Computed values

| formula | symmetry | functional | remark | result |
|---|---|---|---|---|
| Co1 Mn2 Zn1 | P4mm, tetragonal | DFT (PBEsol) | doubtful | unit cell volume (4 atoms) 45.55 Å³; volume per atom 11.39 Å³ |
| Ag4 Ba1 Sb4 Sr3 | C2/m, monoclinic | HSE06 hybrid DFT | - | unit-cell volume 709.0 Å³; number of formula units Z 2 |